Simulation summary

## Hf10Ge7 (P-31m, trigonal), (2-1-12) slab
r2SCAN results
surface energy per unit area: 1.7 J/m2

## PrCsS2 (P63/mmc, hexagonal), (10-11) slab
r2SCAN+rVV10 results
surface energy per unit area: 0.6 J/m2

## Al3InN4 (R3m, rhombohedral), (11-20) slab, 4.8 Å slab
r2SCAN results
surface energy per unit area: 2.0 J/m2

## Tm2OS2 (P21/c, monoclinic), (100) slab, S-terminated, with Tm beneath
r2SCAN results
surface energy per unit area: 0.9 J/m2

## Zr2N2S (P-3m1), (11-20) surface, 5.4 Å film
r2SCAN results
surface energy per unit area: 1.8 J/m2

## Pb3Se4 (R-3m, rhombohedral), (01-15) slab
r2SCAN+rVV10 results
surface energy per unit area: 0.3 J/m2

## W5Ge3 (I4/mcm, tetragonal), (321) slab
r2SCAN results
surface energy per unit area: 1.7 J/m2

## Cr4NiCuSe8 (F-43m, cubic), (110) slab, terminated by half a layer of Cr2Se4, with CuNiCr2Se4 beneath
r2SCAN results
surface energy per unit area: 0.8 J/m2